Q: What does PBEsol give for tetragonal WNi4 (I4/mmm)?
A: The volume of the unit cell (Z = 2) is 114.8 Å³ and the volume per atom is 11.48 Å³.

Q: What does r²SCAN+SOC give for monoclinic BeSiBiSb (Cc)?
A: The volume of the conventional unit cell is 413.9 Å³, the number of atoms in the cell is 16 and the volume per atom is 25.87 Å³.

Task: estimate the SOGGA result for HfZrTiN2 (Cm).
Answer: unit-cell volume (Z = 4) 258.3 Å³

Q: What does r2SCAN give for trigonal RbAlW2O8 (rubidium aluminum tungstate) (P-3m1)?
A: The cell volume (12 atoms) is 201.4 Å³.